CuZr5Ge3 in P63/mcm, no. 193 by r²SCAN → Zr 4d partial density of states at the Fermi level per eV per Zr atom 1.01, Cu 3d partial density of states at the Fermi level per eV per Cu atom 0.10, Ge 4s partial density of states at the Fermi level per eV per Ge atom 0.013, Ge 4p partial density of states at the Fermi level per eV per Ge atom 0.12
FeKP in P4/nmm, no. 129 by r2SCAN+rVV10 → Fe 3d partial density of states at the Fermi level per eV per Fe atom 1.10, P 3p partial density of states at the Fermi level per eV per P atom 0.11
Sc2CBi in R-3m, no. 166 by r²SCAN → Sc 3d partial density of states at the Fermi level per eV per Sc atom 0.41, C 2p partial density of states at the Fermi level per eV per C atom 0.015, Bi 6s partial density of states at the Fermi level per eV per Bi atom 0.011, Bi 6p partial density of states at the Fermi level per eV per Bi atom 0.23
Cu2Sc7Se2 in Imm2, no. 44 by r²SCAN → Sc 3d partial density of states at the Fermi level per eV per Sc atom 0.92, Cu 3d partial density of states at the Fermi level per eV per Cu atom 0.10, Se 4p partial density of states at the Fermi level per eV per Se atom 0.032
Sn2InK6 in R-3m, no. 166 by r²SCAN → In 5s partial density of states at the Fermi level per eV per In atom 0.042, In 5p partial density of states at the Fermi level per eV per In atom 0.96, Sn 5s partial density of states at the Fermi level per eV per Sn atom 0.060, Sn 5p partial density of states at the Fermi level per eV per Sn atom 0.28
PtHf2N in Cmcm, no. 63 by r²SCAN → Hf 5d partial density of states at the Fermi level per eV per Hf atom 0.77, Pt 5d partial density of states at the Fermi level per eV per Pt atom 0.36, N 2p partial density of states at the Fermi level per eV per N atom 0.10
Ti2VPtC in P4/mmm by r²SCAN → Ti 3d partial density of states at the Fermi level per eV per Ti atom 0.58, V 3d partial density of states at the Fermi level per eV per V atom 0.64, Pt 5d partial density of states at the Fermi level per eV per Pt atom 0.25, C 2p partial density of states at the Fermi level per eV per C atom 0.038
Sn2Au2Sr in I4/mmm, no. 139 by r²SCAN → Sr 4d partial density of states at the Fermi level per eV per Sr atom 0.35, Au 5d partial density of states at the Fermi level per eV per Au atom 0.10, Sn 5s partial density of states at the Fermi level per eV per Sn atom 0.085, Sn 5p partial density of states at the Fermi level per eV per Sn atom 0.45